compound, symmetry, method, result
Ti₂LiN₃, Immm, DFT-r2SCAN, unit cell volume 111.5 Å³; number of atoms in the cell 12
Bi5Sb3Se12, Pm, PET-OMAD-S (machine-learned potential), unit cell volume (Z = 1) 542.3 Å³